Simulation summary

Calculations on Cd₂SrAs₂ (P-3m1, trigonal) with WC (remark: doubtful: it includes the strain energy of another functional's geometry) yield an energy of formation of -0.62 eV per atom.